Within PBEsol+DMFT, the monoclinic C3Mo2Ta2 (001) surface (C2/m, No. 12) (5.2 Å film) is found to have a largest paramagnetic-state d-shell local moment at long times of 0.142 μB, a largest instantaneous d-electron local moment of 1.758 μB and a m*/m_band of 1.114.
Within PBEsol+DMFT, MoW2Se3Te3 (P3m1) is found to have a largest paramagnetic-state d-shell local moment at long times of 0.127 μB, a largest instantaneous d-electron local moment of 1.816 μB and a m*/m_band of 1.051.
Within PBEsol+DMFT, PtNi3Se6 (R3) is found to have a largest paramagnetic-state d-shell local moment at long times of 0.151 μB, a largest instantaneous d-electron local moment of 1.020 μB and a m*/m_band of 1.219.
Within PBEsol+DMFT, orthorhombic PtSiTi (Pnma, No. 62) is found to have a largest paramagnetic-state d-shell local moment at long times of 0.076 μB, a largest instantaneous d-electron local moment of 1.630 μB and a m*/m_band of 1.155.
Within PBEsol+DMFT, monoclinic Fe2I6Pb (C2/m, No. 12) is found to have a largest paramagnetic-state d-shell local moment at long times of 3.886 μB and a largest instantaneous d-electron local moment of 3.902 μB.
rhombohedral BiFeGa2O6 (R3, No. 146) (on the lattice of BiIn2FeO6) was studied in PBEsol+DMFT, where its largest paramagnetic-state d-shell local moment at long times equals 4.741 μB and its largest instantaneous d-electron local moment equals 4.766 μB.
Within PBEsol+DMFT, WMo3S4Te4 (P-6m2) is found to have a largest paramagnetic-state d-shell local moment at long times of 0.065 μB, a largest instantaneous d-electron local moment of 1.761 μB and a m*/m_band of 1.046.
Within PBEsol+DMFT, tetragonal BNiRh2Sc (P4/mmm, No. 123) (-3% biaxial strain in the (110) plane) is found to have a largest paramagnetic-state d-shell local moment at long times of 0.020 μB and a largest instantaneous d-electron local moment of 1.186 μB.